{"formula": "α-Na2CuP2O7", "xc": "r2SCAN+U", "magnetisation [T]": 0.077}
{"formula": "vanadium gold gallium nitride (V4AuGaN2)", "sg": "P-6m2", "xc": "r2SCAN", "magnetisation [T]": 0.033, "spin polarisation at Fermi level [%]": 3}
{"formula": "lithium protactinium plutonium sulfide (Li3PaPu2S6)", "sg": "C2/m", "xc": "r2SCAN", "magnetisation [T]": 0.54, "spin polarisation at Fermi level [%]": 100}
{"formula": "iron protactinium oxide (FePa4O10)", "sg": "I4/m", "xc": "r2SCAN", "magnetisation [T]": 0.060, "spin polarisation at Fermi level [%]": 75}
{"formula": "Ca2Sc3Bi4", "sg": "P21/c", "xc": "r2SCAN+rVV10", "magnetisation [T]": 0.047, "spin polarisation at Fermi level [%]": 94}
{"formula": "lead yttrium iridium oxide (PbY2IrO8)", "sg": "Cmmm", "xc": "r2SCAN", "magnetisation [T]": 0.070, "spin polarisation at Fermi level [%]": 98}
{"formula": "Ag2NiInF8", "sg": "P2/m", "xc": "r2SCAN+U", "magnetisation [T]": 0.068, "spin polarisation at Fermi level [%]": 100}
{"formula": "RbMg(SO4)2", "sg": "P-3", "xc": "r2SCAN", "magnetisation [T]": 0.065, "spin polarisation at Fermi level [%]": -100}